First-principles data

rhombohedral Cd3Sn2SSe4 in R3m
functional: r²SCAN
unit cell volume (hexagonal axes, 30 atoms): 930.7 Å³

monoclinic Li6O2(O2) in C2/m
functional: r²SCAN
cell volume: 166.4 Å³
number of atoms in the cell: 20

TaNbO5 in Pm
functional: MACE-MPA-0 (machine-learned potential)
remark: doubtful
conventional cell volume: 100.3 Å³
number of atoms in the cell: 7
volume per atom: 14.34 Å³

rhombohedral Cd2SeTe in R3m
functional: MACE-MPA-0 (machine-learned potential)
volume of the conventional unit cell (hexagonal axes, 12 atoms): 400.8 Å³

tetragonal Hf4SnBN4 in I4/m
functional: SCAN+rVV10
unit cell volume (Z = 2): 245.6 Å³

rhombohedral Sc2InN in R-3m
functional: r²SCAN
unit-cell volume (hexagonal axes, Z = 3): 206.4 Å³

orthorhombic Y2Zr2BiSb in Cmcm
functional: r²SCAN
volume of the conventional unit cell: 623.5 Å³
number of formula units Z: 4

monoclinic YAlSi2O7 in C2/m
functional: MACE-MPA-0 (machine-learned potential)
unit cell volume (44 atoms): 499.0 Å³

ScGa2AlN4 in P-42m
functional: PET-OMat-S (machine-learned potential)
cell volume: 97.62 Å³
number of atoms in the cell: 8
volume per atom: 12.20 Å³

tetragonal Zn2SeTe in P-4m2
functional: GGA-PBE
unit cell volume: 106.0 Å³
number of atoms in the cell: 4
volume per atom: 26.50 Å³

cubic InZnH3 in Pm-3m
functional: r²SCAN
conventional cell volume: 56.23 Å³
number of atoms in the cell: 5

zinc-blende ZnTe
functional: optB86b-vdW
unit-cell volume (Z = 4): 230.3 Å³